Computed values

When MoRu (Cmmm) is calculated with DFT (r2SCAN), the energy above hull is 47 meV/atom, the cohesive energy is 5.95 eV/atom, the states at Fermi level is 0.47 per eV per atom, the unenhanced Sommerfeld coefficient is 2.20 mJ/(mol K²) and the density is 11.19 g/cm³.
When CsAgO (I4/mmm) is calculated with r²SCAN+rVV10, the isochoric heat capacity (50 K) is 34.8 J/(mol K), the isochoric heat capacity (100 K) is 49.8 J/(mol K), the isochoric heat capacity (200 K) is 62.1 J/(mol K), the isochoric heat capacity (298 K) is 67.8 J/(mol K), the isochoric heat capacity (600 K) is 72.9 J/(mol K) and the isochoric heat capacity (1000 K) is 74.1 J/(mol K).
When TiPt$_{4}$Al$_{3}$ (Pmma) is calculated with DFT (r2SCAN), the energy above hull is 77 meV/atom, the cohesive energy is 5.78 eV/atom, the states at Fermi level is 0.42 per eV per atom, the unenhanced Sommerfeld coefficient is 7.92 mJ/(mol K²), the density is 12.83 g/cm³ and the formation energy with spin-orbit coupling is -0.984 eV/atom.
We ran DFT (r2SCAN) on Ti2MoNi (P4/mmm) and found that its energy above hull is 21 meV/atom, its cohesive energy is 5.17 eV/atom, its states at Fermi level is 0.65 per eV per atom, its unenhanced Sommerfeld coefficient is 6.12 mJ/(mol K²) and its density is 7.19 g/cm³.
We ran r²SCAN+rVV10 on InSnSbSe (R3m) and found that its vibrational entropy (50 K) is 36.8 J/(mol K), its vibrational entropy (100 K) is 82.8 J/(mol K), its vibrational entropy (200 K) is 144.0 J/(mol K), its vibrational entropy (298 K) is 182.0 J/(mol K), its vibrational entropy (600 K) is 250.8 J/(mol K) and its vibrational entropy (1000 K) is 301.6 J/(mol K).
When Rh(SO$_{4}$)F (P$\bar{1}$) is calculated with DFT (r2SCAN), the isochoric heat capacity (50 K) is 14.7 J/(mol K), the isochoric heat capacity (100 K) is 43.4 J/(mol K), the isochoric heat capacity (200 K) is 86.8 J/(mol K), the isochoric heat capacity (298 K) is 113.4 J/(mol K), the isochoric heat capacity (600 K) is 151.2 J/(mol K) and the isochoric heat capacity (1000 K) is 165.2 J/(mol K).
When GeSeS (P21/c) is calculated with r²SCAN+rVV10, the isochoric heat capacity (50 K) is 23.1 J/(mol K), the isochoric heat capacity (100 K) is 42.3 J/(mol K), the isochoric heat capacity (200 K) is 61.2 J/(mol K), the isochoric heat capacity (298 K) is 67.8 J/(mol K), the isochoric heat capacity (600 K) is 72.9 J/(mol K) and the isochoric heat capacity (1000 K) is 74.1 J/(mol K).
We ran DFT (r2SCAN) on LuMn$_{6}$Sn$_{6}$ (P6/mmm) and found that its energy above hull is 1 meV/atom, its cohesive energy is 3.49 eV/atom, its states at Fermi level is 0.51 per eV per atom, its unenhanced Sommerfeld coefficient is 15.7 mJ/(mol K²), its density is 8.17 g/cm³ and its formation energy with spin-orbit coupling is -0.163 eV/atom.